{"compound": "Y2InAl", "space_group": "Amm2", "method": "PET-OMAD-S (machine-learned potential)", "unit cell volume [Å³]": 206.5, "number of atoms in the cell": 8, "volume per atom [Å³]": 25.82}
{"compound": "Ag2InGaO4", "space_group": "P-3m1", "method": "HSE06", "volume of the conventional unit cell [Å³]": 107.6, "number of formula units Z": 1}
{"compound": "Cd2Ge2P3As", "space_group": "C2", "method": "HSE06", "unit-cell volume [Å³]": 370.6, "number of atoms in the cell": 16}
{"compound": "Cu2CrNb2O8", "space_group": "C2/c", "method": "PBE+U", "cell volume V (Z = 4) [Å³]": 594.9, "volume per atom [Å³]": 11.44}
{"compound": "cubic rubidium hexaiodostannate(IV)", "method": "MACE-MPA-0 (machine-learned potential)", "unit cell volume [Å³]": 1666, "number of atoms in the cell": 36, "volume per atom [Å³]": 46.26}
{"compound": "FeCo", "space_group": "Pnma", "method": "r2SCAN", "volume of the unit cell [Å³]": 92.00, "number of atoms in the cell": 8, "volume per atom [Å³]": 11.50}
{"compound": "α-PbO2-type titanium(IV) oxide", "method": "SevenNet-0 (machine-learned potential)", "unit-cell volume (Z = 4) [Å³]": 126.0}
{"compound": "Sc2TiSiO7", "space_group": "Cm", "method": "SevenNet-0 (machine-learned potential)", "volume of the conventional unit cell [Å³]": 277.5, "number of atoms in the cell": 22}
{"compound": "zircon (ZrSiO4)", "method": "PBEsol", "volume of the unit cell [Å³]": 262.2, "number of formula units Z": 4}
{"compound": "ScGaO3", "space_group": "P63/mmc", "method": "LDA", "unit cell volume (10 atoms) [Å³]": 106.3, "volume per atom [Å³]": 10.63}
{"compound": "SrPdSi3", "space_group": "Fmm2", "method": "PBEsol", "cell volume [Å³]": 363.3, "number of atoms in the cell": 20}
{"compound": "Ge7S5SeTe", "space_group": "R3m", "method": "r2SCAN", "cell volume V (hexagonal axes, Z = 3) [Å³]": 943.2}
{"compound": "Ni2Cu2Al", "space_group": "I4/mmm", "method": "PBEsol", "unit cell volume (10 atoms) [Å³]": 112.4, "volume per atom [Å³]": 11.24}
{"compound": "Zr6Ti4ZnAg", "space_group": "I4/mmm", "method": "HISS", "volume of the conventional unit cell [Å³]": 485.0, "number of formula units Z": 2}
{"compound": "BaAl2SnO6", "space_group": "I-42m", "method": "rigid-ion Morse (force field)", "unit cell volume (Z = 2) [Å³]": 218.8}
{"compound": "alpha-quartz germanium(IV) oxide", "method": "PET-OMAD-S+D3(BJ) (machine-learned potential)", "unit cell volume (9 atoms) [Å³]": 117.7}